First-principles data

orthorhombic PaS2I (Pmmn)
functional: r2SCAN+rVV10 shifted to the HSE06 gap
long-wavelength limit of the optical refractive index n_∞: 2.77
electronic dielectric constant: 7.70
589 nm refractive index: 3.48
static electronic birefringence: 0.190
birefringence (λ = 589 nm): 0.584
absorption threshold for vertical transitions at α = 1 μm⁻¹: 1.81 eV

tetragonal Nb3ZnH (P42/mmc)
functional: r2SCAN
remark: the magnetic order is undecided
net spin moment: 0.06 Bohr magnetons per atom

rhombohedral BaRhIrZn (R3m)
functional: r2SCAN
density of states at the Fermi level: 0.75 per eV per atom

trigonal NaLiUCl6 (P-31c)
functional: r2SCAN+U shifted to the HSE06 gap
n(E ⊥ c) at 589 nm: 1.76
refractive index at 589 nm for light polarized along c: 1.73

orthorhombic Ca2Au2Sb (Immm)
functional: r2SCAN+rVV10
unscreened plasma energy of the conduction electrons: 4.68 eV
smallest principal value of unscreened ħω_p: 3.32 eV
position of the lowest plasmon resonance: 11.25 eV
fraction of incident sunlight absorbed by an opaque specimen: 46 %
fraction of daylight transmitted by a 10-nm-thick film: 22 %
energy width ΔE of the hyperbolic window: 0.00 eV

VSnPtSe6 (Cm)
functional: optB86b-vdW
net spin moment: 0.14 Bohr magnetons per atom

tetragonal RhPd5 (P4/mmm)
functional: r2SCAN
unscreened plasma energy of the conduction electrons: 6.41 eV
smallest principal value of unscreened ħω_p: 6.03 eV
position of the lowest plasmon resonance: 7.92 eV
quasi-static Q_LSPR (−ε_1/ε_2) at 633 nm: 0.85
fraction of incident sunlight absorbed by an opaque specimen: 24 %
fraction of daylight transmitted by a 10-nm-thick film: 19 %

cubic TaRu3B (100) surface (Pm-3m)
functional: r2SCAN
E_surf: 2.67 J m-2

cubic TeO3 (Fd-3m)
functional: r2SCAN
volumetric mass density: 4.63 g/cm3
energy relative to competing phases: 28 meV/atom
cohesive energy per atom: 3.60 eV per atom
measured: TeO3 (amorphous): density = 5075 kg/m³

Hf0.25Ti0.75O2 (Pbca), random substitutional alloy
functional: HSE06
calculated E_g: 4.13 eV

orthorhombic Fe3N2 (001) surface (Pnma), film 11.0 angstroms in thickness
functional: PBEsol
WF: 4.96 eV

orthorhombic Hg2ZnS3 (Cmc21)
functional: r2SCAN
Hg-projected mean phonon frequency: 56 cm⁻¹
Zn-projected mean phonon frequency: 145 cm⁻¹
S-projected mean phonon frequency: 248 cm⁻¹

Os(0001) on top of wurtzite-structured BeO(11−20)
functional: r2SCAN+rVV10
remark: this method failed a lab check: a work of adhesion's change between two substrates
interface separation energy: 1.09 J m-2
W_ad (capped at 2γ_metal): 1.09 J m-2
wetting angle θ: 134 degrees

Mg on GaN(0001)
functional: r2SCAN
γ_int: -0.89 J m-2

monoclinic ordered In0.8Al0.2Sb0.6P0.4 (Cm)
functional: HSE06
remark: doubtful: it includes the strain energy of another functional's geometry
alloy formation enthalpy from the Imm2 parent compounds In4AlSb5 and In4AlP5: 36.73 meV/atom

Ba2RuIrGe2 (P-4m2)
functional: r2SCAN+rVV10
Ge 4s electron count per atom (filled states): 1.5
occupied Ge 4s band centre relative to E_F: -8.95 eV
Ge 4p electron count per atom (filled states): 3.2
occupied Ge 4p band centre relative to E_F: -3.15 eV